formula; symmetry; case; theory; remark; result
intermetallic TiTaMnIr; -; slab cut parallel to the (110) plane, roughly 9 Å in thickness, outermost Ir sites occupied by Pd; PBEsol; -; "⟨dNN⟩ 2.548 angstrom; z_max − z_min of the atomic positions 6.665 angstrom; substituent–host nearest-neighbor distance in the film 2.605 angstrom"
ordered CuGaSe1.5S0.5; C2, #5; -; r²SCAN+SOC; The undoped crystal's own electrons and holes change the coefficient by 10 μV/K or more up to 10¹⁸ per cm³ at 900 K, and the second set's often at heavier doping and lower temperature too. Those values hang on the gap, and on giving electrons and holes the same relaxation time. r2SCAN usually makes a gap too narrow. HSE06 gives these bands a gap of 1.51 eV; "intrinsic σ/τ at 600 K 0.0033 ×10¹⁸ per Ω m s; intrinsic σ/τ at 900 K 0.070 ×10¹⁸ per Ω m s"
Ge3Mo2Si3W; Cm, #8; Nb_Mo (next to 6 Ge and 4 Si), substitution level 1/6; PBEsol; -; substitution energy -0.20 eV
rubidium potassium indium bromide RbK2InBr4; P2/m, #10; -; HSE06; -; "calculated minimum direct band gap 3.99 eV; calculated band-gap energy (incl. SOC) 3.91 eV"
Rb11Ag3O5; R3m; -; r²SCAN+rVV10; -; cell volume per atom 26.0 Å³ per atom
manganese chromium fluoride MnCrF4; P21/c, #14; -; r²SCAN+U; -; "density of states effective mass for electrons 0.85 mₑ; conduction band effective density of states Nc at 300 K 2e+19 per cm³; spacing of the two lowest conduction bands in the spin channel of the CBM 0.36 eV; hole effective mass 13 mₑ; density-of-states mass md* for holes 15 mₑ; effective DOS Nv (T = 300 K) 1.5e+21 per cm³"
rubidium calcium cadmium fluoride Rb2CaCdF6; P4/nbm, #125; -; r2SCAN; -; calculated minimum direct band gap 4.45 eV
BrKORb2; P4/mmm, #123; -; r²SCAN+rVV10; -; "per-atom electron population of the occupied Rb(4p) states 6.0; centroid of the occupied Rb 4p PDOS (E_VBM = 0) -11.69 eV; per-atom electron population of the occupied K(3p) states 6.0; centroid of the occupied K 3p PDOS (E_VBM = 0) -14.40 eV; per-atom electron population of the occupied O(2p) states 5.4; centroid of the occupied O 2p PDOS (E_VBM = 0) -0.62 eV"